Calculated properties

When Nb3FeSe6 (P6322, hexagonal) is calculated with DFT (r2SCAN), the calculated electronic band gap is 0.00 eV.
We ran r²SCAN+rVV10 on SnLi2Te2 (Pnma, orthorhombic) and found that its calculated electronic band gap is 1.32 eV.